DFT results

gold(III) oxide (Au2O3) (Fdd2), copper interstitial defect
functional: r²SCAN with HSE06 band edges
unpaired electron count at charge +2: 1
unpaired electron count at charge +1: 0.00
unpaired electron count at charge 0: 1

sulvanite-type copper vanadium telluride, copper self-interstitial
functional: r²SCAN+rVV10 with HSE06 band edges
unpaired electron count at charge +1: 0.00
unpaired electron count at charge 0: 1

Al4Bi2O9 (Pbam), substitutional silicon on the aluminum site, Wyckoff site 4h, x = 0.15, y = 0.66, z = 0.5
functional: r²SCAN with HSE06 band edges
remark: further charges may be stable
unpaired electron count at charge +1: 0.00
unpaired electron count at charge 0: 1

Sr4Nb2O9 (P63/m), La on Sr's site, site 2b at 0 0 0
functional: r²SCAN with HSE06 band edges
remark: further charges may be stable
unpaired electron count at charge +1: 0.00
unpaired electron count at charge 0: 1

molybdenite (molybdenum disulfide) (P6_3/mmc), zinc interstitial defect
functional: r²SCAN+rVV10 with HSE06 band edges
remark: further charges may be stable
unpaired electron count at charge +2: 0.00
unpaired electron count at charge +1: 1
unpaired electron count at charge 0: 0.00

AlMg2AgTe4 (I-42m), silver on the magnesium site
functional: r²SCAN+rVV10 with HSE06 band edges
remark: further charges may be stable
unpaired electron count at charge 0: 1
unpaired electron count at charge -1: 0.00

Bi6MgO16S2 (C2), substitutional lithium on the magnesium site
functional: r²SCAN with HSE06 band edges
unpaired electron count at charge +1: 0.00
unpaired electron count at charge 0: 1
unpaired electron count at charge -1: 0.00

C-type lutetium oxide, substitutional cerium on the lutetium site, 8a (0, 0, 0)
functional: r²SCAN with HSE06 band edges
unpaired electron count at charge +1: 0.00
unpaired electron count at charge 0: 1
unpaired electron count at charge -1: 2